Calculated properties

DFT-PBEsol predicts that NbZr3 (Pmm2, no. 25) (on the lattice of HfZr3) has a mean distance to the closest neighbouring atom of 3.015 Å and an average distance from the Nb site to its 12 nearest neighbors of 3.178 Å.
the study of adsorption in HSE06 (starting from r²SCAN's structures) gives the (100) BaCd2O3 surface (Pmmn, no. 59) a HSE06 adsorption energy of OH of 1.85 eV.
DFT-r2SCAN gives GdLu7Mo12O48 (P1) a D_calc of 4.01 g cm⁻³, a signed distance to the hull of all other phases (positive above) of 3 meV per atom and a cohesive energy of 6.20 eV/atom.
DFT-r2SCAN predicts that La8Co4In (C2/m, no. 12) has a C11 of 52.6 GPa, a C12 of 29.4 GPa, a C13 of 24.7 GPa, a C22 of 55.1 GPa, a C23 of 39.3 GPa and a C33 of 59.9 GPa.
DFT-HSE06 predicts that BaIr2Cu (R3m, no. 160) (-3.6% biaxial strain in the (0001) plane) has a calculated VBM–CBM gap of 0.00 eV.
r²SCAN+rVV10 with HSE06 band edges predicts that interstitial Sb in BaAgSb (P63/mmc) (remark: further charges may be stable) has an unpaired-spin count for q = -1 of 0.00 and an unpaired-spin count for q = -2 of 1.
r²SCAN shifted to the HSE06 gap predicts that Rb2Zn3(P2O7)2 (P21, no. 4) has an E_onset (direct absorption, α = 1/μm) of 7.00 eV, a calculated onset energy in excess of the band gap Eg of 0.78 eV, an E_onset (direct absorption, α = 10/μm) of 7.85 eV, an α at 589 nm (direct transitions only) of 0.00 per μm and an ideal solar conversion efficiency of a 0.5 micron thick PV cell without phonon-assisted absorption of 0.0 %.
DFT-PBEsol predicts that BeHgS2 (Pmn21, no. 31) has a D_calc of 6.017 g cm⁻³, a mean distance to the closest neighbouring atom of 2.190 Å, a lattice constant a of 3.688 Å, a b lattice parameter of 7.658 Å, a unit-cell parameter c of 5.350 Å and a mean interatomic distance between mercury and its 4 nearest neighbouring atoms of 2.525 Å.
r²SCAN+rVV10 predicts that Rb2PuI2Br4 (C2/m) has a formation energy relative to the convex hull of 34 meV per atom, a cohesive energy of 3.27 eV/atom, a D_calc of 4.77 g cm⁻³ and an energy of formation including the spin-orbit interaction of -1.704 eV/atom.
r²SCAN with HSE06 band edges predicts that the TaN/Ga2AsP(001) contact (remark: this method failed a lab check: a barrier's change between two contacts on one III–V crystal; this method failed a lab check: a barrier's change between two nitrides or other such compounds on Si or Ge) has a barrier height ΦBn of 1.52 eV and a barrier height ΦBp of 0.29 eV.
DFT-r2SCAN predicts that zinc pyrovanadate (P-1, no. 2) has a shear modulus G of 41 GPa and an E of 108 GPa.
HSE06+SOC predicts that half-Heusler ScNiSb has a relaxation-time-normalized electrical conductivity of the undoped crystal at 300 K of 0.0043 ×10¹⁸ per Ω m s, a relaxation-time-normalized electrical conductivity of the undoped crystal at 600 K of 0.36 ×10¹⁸ per Ω m s and a relaxation-time-normalized electrical conductivity of the undoped crystal at 900 K of 2.0 ×10¹⁸ per Ω m s.
DFT-r2SCAN predicts that Pd8Sn2P (C2/m, no. 12) has a resistivity × MFP, worst axis of 28.3 ×10⁻¹⁶ Ω m².
DFT-r2SCAN gives La2MnIr4Si3 (P-4m2) a Drude plasma frequency of 2.23 eV, an rms band velocity at the Fermi level of 2.49 ×10⁵ m/s, an interconnect figure of merit ρλ of 28.3 ×10⁻¹⁶ Ω m², a minimum plasma frequency of 1.79 eV, a maximum plasma frequency of 2.42 eV and a ρλ product along the best axis of 25.5 ×10⁻¹⁶ Ω m².
DFT-PBEsol gives barium hexafluoronickelate(IV) (R-3m, no. 166) (+3% biaxial strain in the (0001) plane) a mean in-plane stress σ∥ (positive = tensile) of 2.419 GPa.
r²SCAN+U gives Na6NiO4 (Cc) an on-site magnetic moment m_Ni of 1.60 μ_B.
DFT-HSE06 gives the (110) surface of Ga2TeS2 (I41md) (ending in Ga over half a plane of S and Te, from the bulk band edges) a surface ionization potential of 6.09 eV.
DFT-r2SCAN predicts that LaRuZn11 (C2/m, no. 12) has a C11 of 164 GPa, a C12 of 60.3 GPa, a C13 of 61.0 GPa, a C22 of 161 GPa, a C23 of 74.7 GPa and a C33 of 149 GPa.
PBE0 predicts that a defect pair of the O vacancy and H at an interstitial site (V_O–H_i) in B4 zinc oxide has a binding energy of the complex for V_O²⁺ + H_i¹⁺ -> (V_O-H_i)³⁺ (positive if bound) of -0.66 eV.
r²SCAN+rVV10 predicts that a TiO2(112) [I41/amd]/orthorhombic antiperovskite Ba3GeO(010) stack has a separation work of 1.62 J/m2 and a shortest nearest-neighbor distance across the interface of 1.78 Å.
r²SCAN with HSE06 band edges predicts that a P interstitial (P_i) in B2AsP (P-4m2, no. 115) has a FWHM at 300 K of the luminescence from hole capture by a centre of charge -1 of 0.31 eV.
r²SCAN+rVV10 gives melt-quenched amorphous Se-As-Te (39 at.% As and 9 at.% Te, balance Se) (remark: a learned potential made the glass) a high-frequency relative permittivity (ε∞) of 10.0 and a static permittivity εs of 15.6.
r²SCAN+rVV10 shifted to the HSE06 gap gives RbLiTlCl3 (P21/m, no. 11) a n (λ = 589 nm, E at 21° to a) of 1.72, a n (E ∥ b, λ = 589 nm) of 1.74 and a n(589 nm) at 26° from c of 1.76.
DFT-r2SCAN predicts that PtPdV6Si4 (Pm, no. 6) (-1% uniaxial strain along [010]) has a lattice constant a of 5.292 Å, a b lattice parameter of 3.995 Å, a unit-cell parameter c of 7.613 Å, a D_calc of 7.446 g cm⁻³, a mean distance to the closest neighbouring atom of 2.465 Å and a minimum first-shell coordination distance d_min of Pd of 2.495 Å.